Q: What does r2SCAN+rVV10 give for W2N [P-31m, No. 162]?
A: The cell volume (Z = 3) is 109.6 Å³ and the volume per atom is 12.18 Å³.